Computed values

crystal  symmetry  system  functional  remark  EA (G0W0, most stable surface) [eV]
Be2SnGeP4  I-4, no. 82  (110) surface plane  band alignment in G0W0 (on r²SCAN's bands)  about 0.6 eV less on a face of like energy  4.34